| formula | space group | theory | result |
|---|---|---|---|
| MgGaAlS₃Se | P1, No. 1 | GGA-PBEsol | unit cell volume (Z = 1) 157.2 Å³ |
| Ti₃GeN | Cmcm, No. 63 | r²SCAN | volume of the unit cell 267.2 Å³; number of atoms in the cell 20; volume per atom 13.36 Å³ |
| GaAl₃Sb₄ | Pmm2, No. 25 | r²SCAN+SOC | conventional cell volume 234.5 Å³; number of atoms in the cell 8; volume per atom 29.31 Å³ |
| Ru₂Ir₂Co | R3m, No. 160 | GGA-PBEsol | cell volume (hexagonal axes, Z = 3) 197.2 Å³ |
| SrCa₃Sb₄S₈F₄ | P1, No. 1 | r²SCAN+rVV10 | unit-cell volume 424.2 Å³; number of atoms in the cell 20 |
| Te₂O₅ | P2₁, No. 4 | r²SCAN+rVV10 | unit cell volume (14 atoms) 193.2 Å³ |
| Ge3O4 | P21/c | r²SCAN+rVV10 | unit cell volume 178.4 Å³; number of atoms in the cell 14 |
| La₂MnRuGa₂ | P4̄m2, No. 115 | r²SCAN | volume of the conventional unit cell (Z = 1) 136.3 Å³ |
| Pb₃Ge₁₁ | R3m, No. 160 | PET-OMAD-S (machine-learned potential) | unit-cell volume (hexagonal axes) 1112 Å³; number of formula units Z 3 |
| ZnIn₂Mo₃N₆ | R3m, No. 160 | r²SCAN+rVV10 | volume of the unit cell (hexagonal axes, 36 atoms) 431.6 Å³; volume per atom 11.99 Å³ |
| C₁₄H₈O₂ | P2₁/c, No. 14 | rVV10 | unit cell volume 453.0 Å³; number of formula units Z 2; volume per atom 9.437 Å³ |
| Cs6K2BaTi2O9 | P-1 | r²SCAN | cell volume V (Z = 2) 947.6 Å³ |